CoCrF7 (space group No. 1) by r²SCAN+U+rVV10 → magnetic moment per formula unit 0.00 μB
La3Se4 (space group No. 220) by r²SCAN+D4 → net magnetic moment 0.00 μB/formula unit
Sc3Ti2Ge3 (space group No. 193) by r²SCAN → magnetic moment 2.57 μB/formula unit
RbAuSe (space group No. 63) by r²SCAN+rVV10 → magnetic moment 0.00 μB/formula unit
MnAs2 (space group No. 24) by r²SCAN → total spin moment per formula unit 0.00 μB
Na2LiNi3O8 (space group No. 166) by r²SCAN+U (remark: the magnetic order is undecided) → magnetic moment 1.00 μB per formula unit
VNbSe4 (space group No. 14) by HSE06+D3(BJ) (remark: another spin order may be lower) → total magnetic moment 2.04 μB per formula unit
spinel CdRh2O4 by r²SCAN → net magnetic moment 0.00 μB per formula unit
Li2ZnSiTe4 (space group I-42m) by HSE → total spin moment 0.00 μB/formula unit
iron monoantimonide (space group No. 194) by GGA-PBEsol (remark: not the ground state) → magnetic moment 1.14 μB/formula unit
Mg2RuIrZn2 (space group Pm) by BLYP → net magnetic moment 0.43 μB/formula unit
monoclinic ScOF (space group P21/c) by r²SCAN → magnetic moment per formula unit 0.00 μB
Co4ZnGa11 (space group No. 10) by GGA-PBE → net moment 0.00 μB/formula unit
La4CoSnSb (space group No. 63) by r²SCAN → total spin moment 0.00 μB per formula unit
V2CrIr9 (space group No. 123) by vdW-DF-cx → total magnetic moment per formula unit 1.44 μB
Sc3Te4 (space group Cmmm) by r²SCAN → total magnetic moment 0.00 μB per formula unit
thorium nitride iodide (space group No. 62) by vdW-DF-cx → magnetic moment 0.00 μB/formula unit
YScS3 (space group Pnma) by HSE → total magnetization per formula unit 0.00 μ_B
rock-salt erbium monosulfide by WC (remark: not the ground state) → total spin moment per formula unit 2.23 μB
FeNiB (space group No. 69) by r²SCAN → total magnetization per formula unit 2.52 μ_B
Ru3Si (space group No. 225) by r²SCAN+SOC → total magnetic moment per formula unit 3.00 μB
VZn6 (space group No. 12) by r²SCAN → net magnetic moment 0.00 μB/formula unit
Ba3Ag4As4 (space group No. 71) by r²SCAN → net magnetic moment 0.00 μB/formula unit
Tc3Co (space group No. 194) by r²SCAN (remark: the magnetic order is undecided) → total magnetic moment 0.61 μB per formula unit